{"compound": "I-42m Ag2ZnSnS4(001) on P42/nmc HfO2(001)", "method": "r2SCAN+rVV10 with HSE06 band edges", "valence offset (film less substrate) [eV]": 3.60, "conduction offset (film less substrate) [eV]": -1.38}
{"compound": "ordered BaCuAs0.5P0.5", "space_group": "P-6m2", "method": "DFT-r2SCAN", "absorption of a small sphere in water (400 to 700 nm) [μm²/μm³]": 13, "absorption of a small sphere in water (700 to 1350 nm) [μm²/μm³]": 1.2}
{"compound": "Pd8Al2Ge", "space_group": "Immm", "method": "DFT-r2SCAN", "mean interband ε2 from 800 to 2500 nm": 41}
{"compound": "MoCrCoIr", "space_group": "Pmmm", "method": "DFT-r2SCAN", "field gradient Vzz (Cr) [×10²¹ V/m²]": -0.98, "field gradient's asymmetry (Cr)": 0.28}
{"compound": "W2Co3Ni3", "space_group": "R32", "method": "DFT-r2SCAN", "states at Fermi level with spin-orbit coupling [per eV per atom]": 0.62, "cohesive energy with spin-orbit coupling [eV/atom]": 5.22}
{"compound": "TcPd5", "space_group": "C2/m", "system": "double counting: fixed, bands: pbesol, kelvin: 600", "method": "PBEsol+DMFT at 600 K with a fixed double counting, paramagnetic", "paramagnet's gap by DMFT [eV]": 0.0, "mass enhancement by DMFT": 1.48, "electronic heat capacity coefficient γ by DMFT, per formula unit [mJ/(mol K²)]": 23.5, "paramagnet's largest lasting local moment along one axis by DMFT [μB]": 1.06, "largest instantaneous local moment along one axis by DMFT [μB]": 2.14}
{"compound": "cubic yttrium oxide", "space_group": "Ia-3", "system": "Zr-vacancy pair (Zr_Y–V_O)", "method": "DFT-r2SCAN", "transition level above valence band (+3/+2) [eV]": 2.06, "transition level above valence band (+2/+1) [eV]": 3.02, "transition level above valence band (+1/0) [eV]": 4.13, "transition level above valence band (0/-1) [eV]": 4.57, "transition level above valence band (-1/-2) [eV]": 4.78}
{"compound": "Ba2Sr2PbGeS8", "space_group": "Pm", "method": "MS1", "remark": "doubtful: it includes the strain energy of another functional's geometry", "formation energy [eV per atom]": -1.45}
{"compound": "K4Y3MnTe8", "space_group": "R-3m", "method": "r2SCAN+rVV10", "field gradient Vzz (Y) [×10²¹ V/m²]": 1.05, "field gradient's asymmetry (Y)": 0.97, "field gradient Vzz (Mn) [×10²¹ V/m²]": -0.12, "field gradient's asymmetry (Mn)": 0.00, "quadrupole coupling size (Mn) [MHz]": 0.970, "highest NQR line (Mn) [MHz]": 0.291}
{"compound": "K3PaSn2Te6", "space_group": "C2/m", "method": "r2SCAN + SOC", "r2SCAN gap with the coupling [eV]": 0.76}
{"compound": "C16H13BrFN3O2S", "space_group": "P-1", "method": "DFT-HSE06", "calculated least direct gap [eV]": 2.99, "calculated band gap with spin-orbit coupling [eV]": 2.94}
{"compound": "V2MoO6", "space_group": "P-31m", "system": "+3.6% equibiaxial strain in (0001)", "method": "TM", "calculated band gap [eV]": 0.00}
{"compound": "Cs5BiMo4O16", "space_group": "C2/c", "method": "r2SCAN shifted to the HSE06 gap + SOC", "onset of direct absorption at 1 per μm [eV]": 4.44, "calculated onset above band gap [eV]": 0.01, "onset of direct absorption at 10 per μm [eV]": 4.51, "direct absorption at 589 nm [per μm]": 0.00, "efficiency of an ideal solar cell 0.5 μm thick by direct absorption [%]": 0.0}
{"compound": "Y8GeP3S4", "space_group": "R-3m", "method": "DFT-r2SCAN", "interband ε2 (0.5 eV)": 3.0, "interband ε2 (0.75 eV)": 1.1, "interband ε2 (1 eV)": 0.73, "interband ε2 (1.25 eV)": 0.84, "interband ε2 (1.5 eV)": 2.4, "interband ε2 (2 eV)": 4.4}
{"compound": "PtAl6", "space_group": "C2/m", "method": "DFT-HSE06", "remark": "without LO-TO splitting", "highest zone-center phonon frequency [cm⁻¹]": 365}
{"compound": "Y4Ni3Ag", "space_group": "Pmm2", "method": "DFT-r2SCAN", "remark": "metallic, and in good metals electrons carry most of the heat", "bulk over shear modulus": 3.41, "longitudinal sound speed [km/s]": 4.16, "transverse sound speed [km/s]": 1.91, "mean sound speed [km/s]": 2.15, "Debye temperature [K]": 231, "minimum lattice thermal conductivity [W/(m K)]": 0.58}
{"compound": "W(PO4)F", "space_group": "C2/c", "method": "r2SCAN+U", "electron density of states mass [m_e]": 4.4, "effective density of conduction states at 300 K [per cm³]": 2.3e+20, "distance to the next conduction band of its spin [eV]": 0.00, "hole mass [m_e]": 11, "hole density of states mass [m_e]": 7.9, "effective density of valence states at 300 K [per cm³]": 5.6e+20}
{"compound": "CaNiPd2", "space_group": "P4/mmm", "system": "double counting: fixed, bands: r2scan, kelvin: 600", "method": "r2SCAN+DMFT at 600 K with a fixed double counting", "magnetic ions' share of the states at the poorer edge of the gap by DMFT, taken as 0 if there is no gap or a wide band sets it [%]": 0.00}
{"compound": "fcc nickel", "method": "CHGNet 0.3.0 (machine-learned potential)", "shear modulus (Hill average) [GPa]": 68.72, "Young's modulus (Hill average) [GPa]": 186.4, "elastic constant C11 [GPa]": 268.6, "elastic constant C12 [GPa]": 189.8, "elastic constant C44 [GPa]": 99.70, "Poisson's ratio (Hill average)": 0.356, "observed": "shear modulus = 75 GPa (fcc), Young's modulus = 214 GPa (cold drawn), C11 = 250 GPa (rounded values), C12 = 147 GPa (single crystal, bulk value, ultrasonic), C44 = 118.5 GPa (single crystal, magnetically saturated), Poisson's ratio = 0.3 (fcc)"}
{"compound": "Sr2CaMnO6", "space_group": "Pm", "method": "r2SCAN+U", "log moment slope with log volume": 0.61, "hydrostatic bulk modulus [GPa]": 104}
{"compound": "ordered Ga0.75Al0.25N", "space_group": "P-43m", "system": "conduction-band electrons", "method": "HSE06 + SOC", "highest power factor over relaxation time (300 K) [×10¹⁰ W/(m K² s)]": 2.0, "highest power factor over relaxation time (600 K) [×10¹⁰ W/(m K² s)]": 5.5, "highest power factor over relaxation time (900 K) [×10¹⁰ W/(m K² s)]": 9.9}
{"compound": "LiGdCl4", "space_group": "I4_1/a", "method": "DFT-r2SCAN", "mean spins with what they induce (Gd) [μB]": 7}
{"compound": "Y2GaSn", "space_group": "P21/m", "method": "DFT-r2SCAN", "resistivity times mean free path along worst axis [×10⁻¹⁶ Ω m²]": 54.5}
{"compound": "Ba5Sb4", "space_group": "Cmce", "system": "substitutional Ge on the Sb site, at (0, 0.11, 0.61), Wyckoff 8f", "method": "r2SCAN+rVV10 with HSE06 band edges", "remark": "further charges may be stable", "transition level above valence band (0/-1) [eV]": 0.13, "transition level below conduction band (0/-1) [eV]": 0.60}